First-principles data

## YNi3Si2 (P63/mmc)
DFT (r2SCAN) results
real part of the relative permittivity at 633 nm: -2.5
optical dielectric constant (imaginary part, 633 nm): 11

## CaIn(BO3)2 (R-3)
DFT (r2SCAN) results
real part of the relative permittivity at 633 nm: 2.1
optical dielectric constant (imaginary part, 633 nm): 1.2

## Ca-Hf-Pd compound CaHfPd₂ (P4/mmm)
DFT (r2SCAN) results
real part of the relative permittivity at 633 nm: -5.9
optical dielectric constant (imaginary part, 633 nm): 8.3

## Ca2Mg2Cu (Ibam)
DFT (r2SCAN) results
real part of the relative permittivity at 633 nm: -16
optical dielectric constant (imaginary part, 633 nm): 8.0

## Y₃CS₂ (C2/m)
DFT (r2SCAN) results
real part of the relative permittivity at 633 nm: 5.2
optical dielectric constant (imaginary part, 633 nm): 2.0

## Au₄AlP₁₀ (gold aluminum phosphide) (R3m)
DFT (r2SCAN) results
real part of the relative permittivity at 633 nm: 14
optical dielectric constant (imaginary part, 633 nm): 7.0

## Sc₃Pd₂Al₃Si (scandium palladium aluminum silicide) (P6̄2m)
DFT (r2SCAN) results
real part of the relative permittivity at 633 nm: -3.5
optical dielectric constant (imaginary part, 633 nm): 21

## La₂Cu₃InGe₄ (lanthanum copper indium germanide) (P4̄m2)
DFT (r2SCAN) results
real part of the relative permittivity at 633 nm: 2.8
optical dielectric constant (imaginary part, 633 nm): 23

## Ag2AuTe2 (C2/m)
r²SCAN+rVV10 results
real part of the relative permittivity at 633 nm: 0.48
optical dielectric constant (imaginary part, 633 nm): 10

## ScHfW4 (F-43m)
DFT (r2SCAN) results
real part of the relative permittivity at 633 nm: 6.3
optical dielectric constant (imaginary part, 633 nm): 31

## Sc-Au-Zn compound Sc₄AuZn₃ (P4/mmm)
DFT (r2SCAN) results
real part of the relative permittivity at 633 nm: -0.04
optical dielectric constant (imaginary part, 633 nm): 14

## Mg-Zn-Ga compound Mg₂Zn₃Ga₃ (Pmmm)
DFT (r2SCAN) results
real part of the relative permittivity at 633 nm: -43
optical dielectric constant (imaginary part, 633 nm): 30

## Ba-Rh-Pd compound Ba₂RhPd (P2₁/m)
DFT (r2SCAN) results
real part of the relative permittivity at 633 nm: 5.9
optical dielectric constant (imaginary part, 633 nm): 15

## ScHfAs2 (R-3m)
DFT (r2SCAN) results
real part of the relative permittivity at 633 nm: 6.5
optical dielectric constant (imaginary part, 633 nm): 8.7

## Pt-Sn compound Pt₅Sn₂ (P4/mmm)
DFT (r2SCAN) results
real part of the relative permittivity at 633 nm: -6.0
optical dielectric constant (imaginary part, 633 nm): 30

## Nb-Ru-Al compound Nb₁₂RuAl₃ (Pmmm)
DFT (r2SCAN) results
real part of the relative permittivity at 633 nm: -7.9
optical dielectric constant (imaginary part, 633 nm): 32